Simulation summary

When BaCaFe4O8 [P-31m, no. 162] is calculated with r2SCAN+U, the mean Bader basin volume V_Bader of Ba is 23.6 Å^3, the mean Bader basin volume V_Bader of Ca is 11.9 Å^3, the mean Bader basin volume V_Bader of Fe is 9.6 Å^3 and the mean Bader basin volume V_Bader of O is 15.2 Å^3.
We ran DFT (r2SCAN) on Ir3ZnIn2 [P4/mmm] and found that its real part ε1 of the complex permittivity for 633 nm light is 0.33 and its ε″(633 nm) is 19.